Crystal	Symmetry	Case	Theory	Remark	Result
CoCrS2	P-4m2	-	r2SCAN+rVV10	-	magnitude of e²qQ/h at the Cr site 11.1 MHz; highest NQR transition frequency for Cr 5.55 MHz; EFG V_zz (S) 3.63 ×10²¹ V/m²; EFG asymmetry parameter η at the S site 0.93; magnitude of e²qQ/h at the S site 6.09 MHz; highest NQR transition frequency for S 3.45 MHz
IrRuCo	Cmcm, #63	99Ru Mössbauer spectroscopy	r2SCAN meta-GGA	-	Ru IS vs. Ru metal -0.07 mm/s; signed quadrupole coupling constant (QCC) of Ru 0.09 mm/s; EFG V_zz (Ru) 1.22 ×10²¹ V/m²; EFG asymmetry parameter η at the Ru site 0.63
Pd₂S	Pnma, #62	-	r2SCAN meta-GGA	-	volume 16.0 Å³/atom
In₄AgPd₃Sr₂	P4̄m2, #115	-	r2SCAN meta-GGA	-	ratio of absorption cross-section to particle volume for a small sphere suspended in water at wavelengths of 400 to 700 nm 36 μm²/μm³; ratio of absorption cross-section to particle volume for a small sphere suspended in water at wavelengths of 700 to 1350 nm 4.4 μm²/μm³
Ga₂ZnPt₃	P4/mmm, #123	-	HSE06 hybrid DFT	without LO-TO splitting	highest optical phonon frequency at Γ 199 cm⁻¹
Mg2RuIn	Imm2	-	r2SCAN meta-GGA	-	volume 17.5 Å³/atom
In₂BiSb₃Te₉	P1, #1	neutral antisite antimony on the indium sublattice (SbIn) (site 1 of 2), 30-atom cell	HSE06+D3(BJ)	-	electronic DOS in a window of about ±0.4 eV centered on the Fermi energy 0.122 states/eV per atom
Pd8Bi2As	P4/mmm	-	r2SCAN meta-GGA	-	electron occupation of the 4d subshell per palladium atom 9.3; occupied Pd 4d band center relative to the Fermi level -3.01 eV; electron occupation of the 6s subshell per bismuth atom 1.7; occupied Bi 6s band center relative to the Fermi level -11.43 eV; electron occupation of the 6p subshell per bismuth atom 3.0; occupied Bi 6p band center relative to the Fermi level -4.48 eV
TaIr2Cu	I4/mmm	-	r2SCAN meta-GGA	-	magnitude of e²qQ/h at the Cu site 11.0 MHz; highest NQR transition frequency for Cu 5.50 MHz
VSnSe₂Te₂	P3m1, #156	-	LDA+SOC	-	net spin moment 0.12 μ_B/atom
RuNiMg₂Sb₂	Ibam, #72	-	r2SCAN meta-GGA	-	C11 166 GPa; C12 53.3 GPa; C13 57.3 GPa; C22 164 GPa; C23 48.0 GPa; C33 161 GPa
NiPtBa₄	C2/m, #12	-	PET-OMat-S (machine-learned potential)	-	lowest zone-center optical phonon frequency (negative if imaginary) 36.74 cm⁻¹
In₂CdGeAs₄	P4̄2m, #111	-	r2SCAN+rVV10	-	volume 26.6 Å³/atom
Bi₂PtOsZr₂	I4̄2d, #122	-	r2SCAN meta-GGA	-	volume 22.6 Å³/atom
RuSrAsF	P4/nmm, #129	-	r2SCAN meta-GGA	-	E_form -2.11 eV/atom
Ca2MgBi2	Cmc21	-	HSE06 + SOC	-	intrinsic S_cc(300 K) 374 uV/K; intrinsic S_cc(600 K) 224 uV/K; intrinsic S_cc(900 K) 166 uV/K
chromium germanium carbide MAX phase	-	-	GGA-PBE	in its own antiferromagnetic order	net spin moment 0.00 μ_B/atom
alpha-WNbLiO₆	-	conduction electrons	HSE06 + SOC	-	maximum power factor divided by relaxation time at room temperature 34 ×10¹⁰ W/(m K² s); maximum power factor divided by relaxation time at 600 K 54 ×10¹⁰ W/(m K² s); maximum power factor divided by relaxation time at 900 K 61 ×10¹⁰ W/(m K² s)
Ba₂GeSe₄	P2₁/m, #11	holes	HSE06 + SOC	-	thermoelectric power at 600 K and a carrier density of 1e+18 cm⁻³ 592 uV/K; thermoelectric power at 600 K and a carrier density of 1e+19 cm⁻³ 394 uV/K; thermoelectric power at 600 K and a carrier density of 1e+20 cm⁻³ 206 uV/K; thermoelectric power at 600 K and a carrier density of 1e+21 cm⁻³ 61 uV/K
Mg4Pd3Ga	P4/mmm	-	r2SCAN meta-GGA	-	4d-projected local density of states at the Fermi level per eV per palladium atom 0.16; 4s-projected local density of states at the Fermi level per eV per gallium atom 0.11; 4p-projected local density of states at the Fermi level per eV per gallium atom 0.43
NaGd(SO4)2·H2O	P3221	-	r2SCAN shifted to the HSE06 gap	-	lowest photon energy with direct absorption coefficient α_dir ≥ 1 μm⁻¹ 7.77 eV; calculated absorption threshold measured from the band-gap energy 0.02 eV; lowest photon energy with direct absorption coefficient α_dir ≥ 10 μm⁻¹ 10.07 eV; optical absorption coefficient for vertical transitions at a wavelength of 589 nm 0.00 per μm; η_max of an ideal 0.5 μm thick solar cell (direct transitions only) 0.0 %
SnGaSr₂N	P2₁/m, #11	-	r2SCAN+rVV10	-	electron occupation of the 4s subshell per gallium atom 1.1; occupied Ga 4s band center relative to the Fermi level -7.15 eV; electron occupation of the 4p subshell per gallium atom 1.9; occupied Ga 4p band center relative to the Fermi level -3.53 eV; electron occupation of the 5s subshell per tin atom 1.5; occupied Sn 5s band center relative to the Fermi level -7.27 eV
HfFeCl₆	C2/c, #15	-	r2SCAN+U+rVV10	-	electron band mass 7.60 m_0
AuLaO₂	R3̄m, #166	+0.5% biaxial strain in the (0001) plane	N12	-	lowest zone-center optical phonon frequency (negative if imaginary) 83.23 cm⁻¹
Ba23Sr6CuO30	P1	-	PBE0	-	energy above the convex hull of competing phases 35 meV/atom
Ge₂As₂Te₅(0001)/Ag₂BaGeS₄(100) junction	-	-	r2SCAN+rVV10	-	work of separation per unit area 0.29 J m⁻²; shortest distance across the interface 3.41 Å; interfacial dipole -0.15 eV
IrRh₂S₆	C2/m, #12	-	r2SCAN meta-GGA	-	EFG V_zz (Rh) -4.78 ×10²¹ V/m²; EFG asymmetry parameter η at the Rh site 0.62
BeTa on a HfO₂ substrate	-	-	r2SCAN meta-GGA	a learned potential made the glass	work function of the metal surface exposed by separating the interface 4.05 eV; unrelaxed interfacial separation energy per unit area 3.29 J m⁻²
Al2GeTe4	I-4	electrons	r2SCAN + SOC	The undoped crystal's own electrons and holes change the coefficient by 10 μV/K or more up to 10¹⁸ per cm³ at 600 K and up to 10¹⁹ at 900 K, and the second set's often at heavier doping and lower temperature too. Those values hang on the gap, and on giving electrons and holes the same relaxation time. r2SCAN usually makes a gap too narrow. HSE06 gives these bands a gap of 0.88 eV	maximum power factor divided by relaxation time at room temperature 6.3 ×10¹⁰ W/(m K² s); maximum power factor divided by relaxation time at 600 K 21 ×10¹⁰ W/(m K² s); maximum power factor divided by relaxation time at 900 K 40 ×10¹⁰ W/(m K² s)
orthorhombic barium disilicate	-	native oxygen interstitial (Oᵢ), in the growth that favours it most	r2SCAN with HSE06 band edges	-	formation energy E_f of the defect with charge +1 for a Fermi level at the top of the valence band 1.23 eV; formation energy E_f of the defect with charge 0 for a Fermi level at the top of the valence band 2.51 eV; formation energy E_f of the defect with charge -1 for a Fermi level at the top of the valence band 5.56 eV; formation energy E_f of the defect with charge -2 for a Fermi level at the top of the valence band 8.92 eV
niobium(IV) sulfide	Cmcm, #63	-	r2SCAN+rVV10 shifted to the HSE06 gap	-	calculated absorption threshold measured from the band-gap energy 0.16 eV; lowest photon energy with direct absorption coefficient α_dir ≥ 10 μm⁻¹ 0.73 eV; optical absorption coefficient for vertical transitions at a wavelength of 589 nm 14 per μm; η_max of an ideal 0.5 μm thick solar cell (direct transitions only) 13.0 %
C6H10N4O4	P-1	-	r2SCAN+rVV10 shifted to the HSE06 gap	-	refractive index extrapolated to infinite wavelength 1.73; ε_∞ 2.99; refractive index at a wavelength of 589 nm 1.78; long-wavelength refractive-index anisotropy 0.461; refractive-index anisotropy at 589 nm 0.532; reciprocal dispersive power 20